With DFT-PBEsol, we obtain for monoclinic Ga₂GeTe₄ (space group C2/m) (in the Sc₂GeTe₄ lattice) a calculated electronic band gap of 0.0 eV.
With DFT (LDA), we obtain for the (110) surface plane of monoclinic ordered GeS₀.₅Te₀.₅ (space group P2₁/m) (film 9.9 angstroms in thickness) a calculated electronic band gap of 0.7 eV.
With hybrid DFT (HSE06), we obtain for rhombohedral ScTaV₂O₆ (space group R3) a calculated electronic band gap of 2.4 eV.
With evGW0, we obtain for hexagonal KNbS₂ (space group P6₃/mmc) a calculated electronic band gap of 1.4 eV.
With r2SCAN+D3(BJ), we obtain for the (010) surface plane of orthorhombic copper sesquioxide (space group Fdd2) (film 5.9 angstroms in thickness) a calculated electronic band gap of 0.2 eV.
Calculations on triclinic (NH₃OH)C₃H₂O₂N₉ (space group P1) with hybrid DFT (HSE06) yield a calculated electronic band gap of 2.1 eV.
With hybrid DFT (HSE06), we obtain for rhombohedral ordered In₀.₅GaAl₀.₅O₃ (space group R3̄) (external pressure of 2.5 GPa) a calculated electronic band gap of 4.5 eV.
Calculations on cubic GeZrO₃ (space group Pm3̄m) with hybrid DFT (HSE06) yield a calculated electronic band gap of 2.5 eV.
Calculations on tetragonal ZnPt₄S₅ (space group I4̄m2) with DFT (r2SCAN) yield a calculated electronic band gap of 1.1 eV.
Calculations on a randomly mixed alloy of Cu₁.₅Ag₁.₅PSe₄ (space group Pmn2₁) with hybrid DFT (HSE06) yield a calculated electronic band gap of 1.2 eV.
With ωB97X, we obtain for tetragonal ordered Rb₀.₅K₀.₅N₃ (space group I422) a calculated electronic band gap of 10.2 eV.
Calculations on the (11-20) surface of PtPd5 (space group P-6m2) (4.1 Å film) with hybrid DFT (HSE06) yield a calculated electronic band gap of 0.0 eV.